We ran r²SCAN on Mn₅Co₆Si (Immm, No. 71) and found that its states at the Fermi level is 0.49 per eV per atom.

When AcAlRuO₆ (P3̄1c, No. 163) is calculated with r²SCAN, the hole mass (in the ab plane) is 8.2 m_e and the hole mass (along c) is 6.5 m_e.

We ran r2SCAN with HSE06 band edges on substitutional La on the Sr site in β-strontium orthosilicate (P2₁/c, No. 14) (lattice site 4e (0.31, 0.16, 0.08), growth environment where the defect forms most readily) (remark: further charges may be stable) and found that its formation energy with Fermi level in mid gap is -0.64 eV.

When CsRbCaCl4 (I4mm) is calculated with GGA-PBEsol, the hole mass (harmonic mean over directions) is 2.737 m_e, the shear modulus (Hill average) is 7.97 GPa, the Young's modulus (Hill average) is 21.15 GPa, the elastic constant C11 is 46.31 GPa and the elastic constant C12 is 5.68 GPa.

When the (100) surface of ZrNF (P21/c) (ending in F over Zr) is calculated with r²SCAN, the outer atoms move out from slab middle (F) is -0.12 Å.

We ran r²SCAN on the (101̄0) face of KNbS₂ (P6₃/mmc, No. 194) (top layer S, then KNb) and found that its work function is 3.2 eV.

When CoMn₃O₄ (Amm2, No. 38) is calculated with r2SCAN+U, the bulk modulus is 116 GPa.

We ran r2SCAN+rVV10 on Tl3BiPo (P21/m) and found that its resistivity times mean free path along worst axis is 298 ×10⁻¹⁶ Ω m².